At the r2SCAN+U level, CuFeF6 (R-3, #148) shows an average electron effective mass of 3.60 m_e.
According to r2SCAN+U+rVV10, Cs2GaTiI6 (Immm, #71) has an average electron effective mass of 3.30 m_e.
At the r2SCAN level, Ag2CdCl4 (C2/m, #12) shows an average electron effective mass of 0.34 m_e.
According to HSE06, ZrTi2Pt3Si3 (P3m1, #156) (+2% biaxial strain in the (0001) plane, other dimensions held) has an average electron effective mass of 1.45 m_e.
At the LDA level, Ag2HSeI (P21/m, #11) (remark: doubtful: the gap is so narrow that the bands may be inverted) shows an average electron effective mass of 0.15 m_e.
At the PBEsol level, Cd5OS4 (I-4m2, #119) shows an average electron effective mass of 0.09 m_e.
At the MS1 level, BeIn2SiN4 (I-42m, #121) shows an average electron effective mass of 0.20 m_e.
At the r2SCAN+U level, RbPbCrF6 (P3, #143) shows an average electron effective mass of 3.00 m_e.
According to r2SCAN+rVV10, CsRbS (P4/nmm) has an average electron effective mass of 0.37 m_e.
According to PBEsol, ScGaSb2S6 (Pm, #6) (remark: doubtful) has an average electron effective mass of 0.48 m_e.
According to rVV10, C6H2B2Cl2Se4 (P-1, #2) (at 2 GPa) has an average electron effective mass of 1.06 m_e.
According to r2SCAN+rVV10, K2TlInBr6 (R3, #146) has an average electron effective mass of 0.65 m_e.
At the r2SCAN+rVV10 level, Ag3ZrBr7 (Cm, #8) shows an average electron effective mass of 1.30 m_e.
At the r2SCAN+rVV10 level, FrHg3Cl7 (C2/m, #12) shows an average electron effective mass of 0.50 m_e.
At the WC level, Rb2MgCdF6 (Fm-3m, #225) shows an average electron effective mass of 0.52 m_e.
At the r2SCAN level, K2BaCr2O8 (R-3m, #166) shows an average electron effective mass of 4.70 m_e.
At the r2SCAN level, HoWB4 (Pbam, #55) shows an average electron effective mass of 0.51 m_e.
At the SCC-DFTB+LJ (tight binding) level, C32H22O2 (P21/c, #14) (at 2 GPa) (remark: doubtful) shows an average electron effective mass of 5.87 m_e.
According to r2SCAN, KAg5F8 (P1, #1) has an average electron effective mass of 11.00 m_e.
At the LDA level, calcium disulfide (CaS2) (C2/c, #15) (remark: doubtful) shows an average electron effective mass of 0.25 m_e.
According to r2SCAN+rVV10, ZnSbO2Cl (P21/m, #11) has an average electron effective mass of 0.67 m_e.
At the optB88-vdW level, RbCuF6 (R-3m, #166) (remark: doubtful: the gap is so narrow that the bands may be inverted) shows an average electron effective mass of 2.69 m_e.
At the r2SCAN level, AuGeAs (C2, #5) shows an average electron effective mass of 0.15 m_e.
According to r2SCAN, alpha-Sr2Cu(BO3)2 has an average electron effective mass of 9.00 m_e.
According to r2SCAN+U, Ra2CeNbO6 (C2/m, #12) has an average electron effective mass of 0.79 m_e.
At the r2SCAN level, ZnPdScO4 (C2/c, #15) shows an average electron effective mass of 0.68 m_e.
According to r2SCAN+rVV10, C13H14N2O3S (P-1, #2) has an average electron effective mass of 4.50 m_e.
According to LDA, Sn3Se3S2Te (P1) (remark: doubtful) has an average electron effective mass of 0.31 m_e.
According to r2SCAN, CaGaIO6 (P-31c, #163) has an average electron effective mass of 0.60 m_e.
At the r2SCAN level, SrZnNpO5 (C2/c, #15) shows an average electron effective mass of 4.50 m_e.
At the PBEsol level, Li4Nb4S7O (Cm, #8) shows an average electron effective mass of 0.82 m_e.
At the r2SCAN+rVV10 level, W2MoSe4S2 (P3m1, #156) shows an average electron effective mass of 0.43 m_e.